| Compound | Symmetry | Functional | Result |
|---|---|---|---|
| Nb2VC2 | C2/m | DFT (r2SCAN) | volume of the conventional unit cell 244.2 Å³; number of formula units Z 4 |
| ZnTiN2 | P3m1 | DFT (r2SCAN) | volume of the conventional unit cell 42.32 Å³; number of atoms in the cell 4 |
| Zn5S3Se2 | I-4m2 | rMS-RPBEl | volume of the conventional unit cell 427.3 Å³; number of formula units Z 2 |
| Ti4MoAl3 | I4/mmm | DFT (r2SCAN) | volume of the conventional unit cell (Z = 2) 255.0 Å³ |
| Tm4Nb2O11 | P1 | DFT-PBE | volume of the conventional unit cell (17 atoms) 213.9 Å³ |
| Sc3GaAl3P7 | R3m | DFT (r2SCAN) | volume of the conventional unit cell (hexagonal axes, Z = 3) 953.5 Å³ |
| Sc3MgSi | I4/mmm | DFT (r2SCAN) | volume of the conventional unit cell 430.4 Å³; number of formula units Z 4 |
| Ni9Hf7Ti2 | Cm | MACE-MPA-0 (machine-learned potential) | volume of the conventional unit cell 565.3 Å³; number of formula units Z 2 |
| Ti2TaNbC4 | Pmmm | PET-OMAD-S (machine-learned potential) | volume of the conventional unit cell 83.73 Å³; number of atoms in the cell 8 |
| zinc-blende SiSn | - | DFT (r2SCAN) | volume of the conventional unit cell 217.9 Å³; number of atoms in the cell 8; volume per atom 27.24 Å³ |
| Sr2Te3 | P-1 | PET-MAD-S 1.6 (machine-learned potential) | volume of the conventional unit cell (5 atoms) 188.6 Å³ |
| Na4WO5 | P-1 | DFT-PBE | volume of the conventional unit cell 248.6 Å³; number of formula units Z 2; volume per atom 12.43 Å³ |
| stannite Cu2ZnGeS4 | I-42m | DFT (r2SCAN) | volume of the conventional unit cell (16 atoms) 296.3 Å³ |
| MnFeSe2 | P-4m2 | rev-vdW-DF2 | volume of the conventional unit cell 72.41 Å³; number of atoms in the cell 4; volume per atom 18.10 Å³ |
| Ta3MoGa2C2 | P3m1 | DFT-PBEsol | volume of the conventional unit cell 110.1 Å³; number of atoms in the cell 8 |
| Hf2Co | I4/mcm | PET-OMat-S (machine-learned potential) | volume of the conventional unit cell (Z = 4) 215.4 Å³; volume per atom 17.95 Å³ |